Computed values

| crystal | space group | theory | plasma frequency [eV] | rms Fermi velocity [×10⁵ m/s] | resistivity times mean free path [×10⁻¹⁶ Ω m²] | lowest plasma frequency [eV] | highest plasma frequency [eV] | resistivity times mean free path along best axis [×10⁻¹⁶ Ω m²] |
|---|---|---|---|---|---|---|---|---|
| Ta6Mn5Co | Immm | DFT (r2SCAN) | 3.73 | 5.56 | 21.1 | 3.54 | 3.87 | 19.2 |
| V2CSe2 | P-3m1, trigonal | r²SCAN+rVV10 | 1.88 | 3.02 | 47.2 | 0.58 | 2.27 | 32.7 |
| Ti4WC4N | R-3m, rhombohedral | DFT (r2SCAN) | 4.77 | 5.12 | 12.0 | 4.64 | 4.84 | 11.5 |
| ScZnAl2 | Ama2, orthorhombic | DFT (r2SCAN) | 4.58 | 6.15 | 16.0 | 4.44 | 4.65 | 14.6 |